Computed values

Task: estimate the HSE06 result for TaRu5Si4 (P4/mmm, no. 123) (remark: doubtful: it includes the strain energy of another functional's geometry).
Answer: ΔH_f -0.78 eV atom⁻¹

Q: What does r²SCAN+rVV10 give for C10H10AuN2O2S8 (P2_1/c, no. 14)?
A: The imaginary part of the dielectric constant due to interband transitions at 3 eV is 2.1 and the imaginary part of the dielectric constant due to interband transitions at 5 eV is 1.3.

Q: What does r2SCAN give for B13Co7Fe74Nb6 metallic glass (remark: a learned potential made the glass; this method failed its lab check)?
A: The vibrational thermal conductivity at room temperature is 0.90 W/mK.

Q: What does PBEsol give for AuNi2Si (I4/mcm, no. 140)?
A: The compression modulus is 188 GPa.